formula & symmetry & method & unit cell volume (hexagonal axes, 30 atoms) [Å³] & volume per atom [Å³] \\
\hline
In$_{3}$AlS$_{6}$ & R3, #146 & r²SCAN & 627.6 & 20.92 \\